1. Cd2Ge in Fm-3m: HSE06 hybrid DFT theoretical electronic band gap 0.00 eV